## RuMg2H4 [Cmcm, #63]
r2SCAN+rVV10 results
volume of the unit cell (28 atoms): 276.4 Å³

## ReWS3Se [P3m1, #156]
PBE+D3(BJ) results
unit cell volume: 108.2 Å³
number of formula units Z: 1

## GaIr [Pnma, #62]
DFT-PBEsol results
unit cell volume: 117.4 Å³
number of formula units Z: 4
volume per atom: 14.67 Å³

## TiVO4 [Cmmm]
SevenNet-0 (machine-learned potential) results
cell volume V (12 atoms): 126.2 Å³

## wurtzite SiGe [P63mc]
DFT-PBEsol results
unit cell volume (4 atoms): 84.74 Å³

## Ru2ZrHfP2 [P-4m2, #115]
DFT-PBEsol results
volume of the unit cell: 103.3 Å³
number of formula units Z: 1

## Ti2PtAl3 [Cmmm]
EAM (force field) results
remark: doubtful: it relaxed to a cell whose proportions differ from the given one's by over 8%
unit cell volume (12 atoms): 197.8 Å³

## V2Sr3O6 [I4/mmm, #139]
PET-OMat-S (machine-learned potential) results
unit cell volume: 320.3 Å³
number of formula units Z: 2
volume per atom: 14.56 Å³

## lithium zinc phosphide [F-43m, #216]
rSCAN results
cell volume V (12 atoms): 185.6 Å³
volume per atom: 15.46 Å³

## MoPdAg2 [P-1]
DFT (r2SCAN) results
unit cell volume (Z = 20): 1292 Å³

## Cd3S2Se [I-4m2, #119]
LAK results
unit cell volume: 333.4 Å³
number of atoms in the cell: 12

## beta-Sn [I41/amd]
GFN1-xTB (tight binding) results
unit-cell volume (4 atoms): 88.91 Å³

## HgK2SeTe [P21/m, #11]
hybrid DFT (HSE06) results
unit-cell volume (Z = 2): 386.3 Å³
volume per atom: 38.63 Å³

## WFeLaCaO6 [Pc, #7]
r2SCAN+U results
volume of the unit cell (Z = 2): 250.0 Å³

## V4As2CN [P-3m1]
hybrid DFT (HSE06) results
cell volume: 91.66 Å³
number of formula units Z: 1
volume per atom: 11.46 Å³

## cadmium zirconate [Pnma, #62]
r2SCAN+rVV10 results
unit-cell volume: 250.6 Å³
number of atoms in the cell: 20
volume per atom: 12.53 Å³